Simulation summary

r2SCAN+rVV10 and r2SCAN predicts that Ba3GeS5 in #62 has a wavenumber ν̃ of the most intense IR line of 420 1/cm, an intensity of the strongest infrared line of 469 km/mol, a total IR intensity of 3022 km/mol and a highest LO frequency of the IR-active modes of 446 1/cm.